Calculations on orthorhombic PtCoRhTa in Pmmm with PBEsol+DMFT yield a Sommerfeld coefficient γ of 12.884 mJ/(mol K²).